| Formula | Symmetry | Method | Remark | Result |
|---|---|---|---|---|
| AcPd2Pb | Pmma | r²SCAN | - | unit-cell volume (8 atoms) 196.1 Å³; volume per atom 24.51 Å³ |
| LaGa6AlN8 | P-42m | r²SCAN | - | unit-cell volume 197.0 Å³; number of formula units Z 1 |
| SnClF3 | I4_1/a | r²SCAN | - | unit-cell volume (80 atoms) 1519 Å³ |
| Co4Ni4AsP3 | I4mm | WC | - | unit-cell volume 270.5 Å³; number of formula units Z 2 |
| Zr3Si | P4_2/n | r²SCAN | - | unit-cell volume 661.8 Å³; number of atoms in the cell 32 |
| Cu3InTe4 | I-42m | r2SCAN+rVV10 | - | unit-cell volume (Z = 2) 431.7 Å³ |
| AgInAl2O4 | P-6m2 | N12 | - | unit-cell volume (8 atoms) 89.35 Å³ |
| rock-salt LiCl | - | r²SCAN | - | unit-cell volume (Z = 4) 133.6 Å³ |
| MgCr2S4 | P-3m1 | r2SCAN+rVV10 | - | unit-cell volume (7 atoms) 122.1 Å³ |
| LiFe3Ni3SiP3 | Amm2 | r²SCAN | - | unit-cell volume (Z = 2) 261.8 Å³ |
| Ga2AlP3 | Cm | r²SCAN | - | unit-cell volume (24 atoms) 487.8 Å³; volume per atom 20.32 Å³ |
| YInAlSb3 | I4mm | GGA-PBE | - | unit-cell volume 337.5 Å³; number of formula units Z 2 |
| Cu2SnSTe2 | Cmc2_1 | r²SCAN | - | unit-cell volume 614.5 Å³; number of atoms in the cell 24 |
| FeAlH3 | Cmcm | r2SCAN+rVV10 | - | unit-cell volume (Z = 4) 144.6 Å³; volume per atom 7.230 Å³ |
| MoWO3 | R3c | GGA-PBEsol | - | unit-cell volume (hexagonal axes) 311.6 Å³; number of formula units Z 6 |
| GaAlNP | Pmm2 | rSCAN | - | unit-cell volume (Z = 1) 60.33 Å³; volume per atom 15.08 Å³ |
| Pd3Ni5 | Cmmm | MACE-MPA-0 (machine-learned potential) | - | unit-cell volume 203.3 Å³; number of atoms in the cell 16 |
| MnTaO4 | P-1 | r2SCAN+U | - | unit-cell volume 132.7 Å³; number of atoms in the cell 12 |
| Zn4Si3GeO12 | Cm | GGA-PBEsol | - | unit-cell volume 509.0 Å³; number of atoms in the cell 40 |
| AuGaS2 | I-42d | r²SCAN | doubtful: two programs disagree under PBEsol | unit-cell volume (Z = 4) 338.0 Å³; volume per atom 21.13 Å³ |
| YInN2 | I4_1/amd | GGA-PBEsol | - | unit-cell volume 215.0 Å³; number of atoms in the cell 16 |
| NiLa3O | Pm-3m | SCAN | - | unit-cell volume 120.4 Å³; number of atoms in the cell 5 |
| NbTiSi2 | Pmn21 | GGA-PBEsol | - | unit-cell volume 118.3 Å³; number of atoms in the cell 8 |
| Al7P3As3Sb | Imm2 | GFN1-xTB (tight binding) | - | unit-cell volume (Z = 2) 613.6 Å³ |